Calculations on SrBeScBO$_5$ (space group Cm, no. 8) with r2SCAN meta-GGA yield a unit cell volume of 368.3 Å³ and a number of formula units Z of 4.
Calculations on V$_6$Ga$_2$C (space group I4/mmm, no. 139) with r2SCAN meta-GGA yield a unit cell volume (Z = 2) of 229.0 Å³.
Calculations on Na$_4$Br$_2$IClF$_4$ (space group Amm2, no. 38) with DFT-LDA yield a unit cell volume (24 atoms) of 449.1 Å³.
Calculations on BiP (space group P63mc) with GGA-PBE yield a unit cell volume (Z = 2) of 130.5 Å³.
Calculations on Y$_2$PdSi (space group P2$_1$/m, no. 11) with r2SCAN meta-GGA yield a unit cell volume of 181.6 Å³, a number of formula units Z of 2 and a volume per atom of 22.71 Å³.
With MACE-MPA-0 (machine-learned potential), we obtain for Ca$_3$Nb$_2$O$_8$ (space group R$\bar{3}$m, no. 166) a unit cell volume (hexagonal axes) of 591.1 Å³ and a number of formula units Z of 3.
With optB88-vdW, we obtain for ScRhCuMg (space group F$\bar{4}$3m, no. 216) a unit cell volume (16 atoms) of 259.4 Å³.
With GGA-PBE, we obtain for Sr$_2$MnPdSi (space group Cmcm, no. 63) a unit cell volume (Z = 4) of 499.2 Å³.
With DFT-LDA, we obtain for Zn$_5$S$_4$Te (space group I$\bar{4}$m2, no. 119) a unit cell volume of 403.8 Å³ and a number of formula units Z of 2.
With PET-MAD-S 1.6 (machine-learned potential), we obtain for TiTa (space group R$\bar{3}$m, no. 166) a unit cell volume (hexagonal axes) of 108.4 Å³, a number of atoms in the cell of 6 and a volume per atom of 18.07 Å³.
Calculations on KLa$_2$ThSb$_2$Te$_2$ (space group R$\bar{3}$m, no. 166) with r2SCAN+rVV10 yield a unit cell volume (hexagonal axes, Z = 3) of 854.2 Å³.
With r2SCAN meta-GGA, we obtain for LiLa2TaO6 (space group I4/m) a unit cell volume of 251.0 Å³, a number of atoms in the cell of 20 and a volume per atom of 12.55 Å³.
With rev-vdW-DF2, we obtain for TlSrFCl2 (space group P21/m) a unit cell volume of 284.9 Å³ and a number of atoms in the cell of 10.
Calculations on MgAg$_2$Zn$_2$ (space group P4/mbm, no. 127) with r2SCAN meta-GGA yield a unit cell volume of 166.7 Å³, a number of atoms in the cell of 10 and a volume per atom of 16.67 Å³.
With r2SCAN meta-GGA, we obtain for Mg3Zn2Ga3 (space group Cmcm) a unit cell volume (32 atoms) of 579.8 Å³ and a volume per atom of 18.12 Å³.
Calculations on Fe2Pt2Ni7 (space group C2/m) with GGA-PBEsol yield a unit cell volume of 252.8 Å³, a number of atoms in the cell of 22 and a volume per atom of 11.49 Å³.
With GGA-PBE, we obtain for Tb$_2$Fe$_3$MnGe$_4$ (space group P$\bar{4}$m2, no. 115) a unit cell volume (10 atoms) of 163.8 Å³.
Calculations on BaPr$_2$NiO$_5$ (space group Immm, no. 71) with r2SCAN+U yield a unit cell volume of 273.1 Å³ and a number of formula units Z of 2.
Calculations on Li$_3$Ta$_2$NbCo$_3$Al$_3$ (space group Imm2, no. 44) with r2SCAN+rVV10 yield a unit cell volume of 307.1 Å³ and a number of formula units Z of 2.
With r2SCAN meta-GGA, we obtain for NaSr$_3$Sb$_2$H (space group Immm, no. 71) a unit cell volume (Z = 2) of 415.5 Å³.
Calculations on Ag$_2$SbGaO$_4$ (space group P$\bar{3}$m1, no. 164) with MACE-MPA-0 (machine-learned potential) yield a unit cell volume of 118.2 Å³ and a number of formula units Z of 1.
With DFT-LDA, we obtain for Mg$_2$AsCl (space group R3m, no. 160) a unit cell volume (hexagonal axes, 12 atoms) of 297.6 Å³.
With r2SCAN meta-GGA, we obtain for mazorite (Ba$_3$P$_2$O$_8$) a unit cell volume (hexagonal axes, 39 atoms) of 574.5 Å³ and a volume per atom of 14.73 Å³.
With GGA-PBE, we obtain for Co$_2$PtNiSi$_4$ (space group Pm, no. 6) a unit cell volume (8 atoms) of 102.2 Å³ and a volume per atom of 12.78 Å³.